When Sn₃Zn₄GeN₈ [#1] is calculated with r2SCAN meta-GGA, the volume of the unit cell (16 atoms) is 206.7 Å³.
We ran r2SCAN+rVV10 on ordered Hg₀.₇₅Cd₀.₂₅Te [#215] and found that its volume of the unit cell is 278.1 Å³, its number of atoms in the cell is 8 and its volume per atom is 34.76 Å³.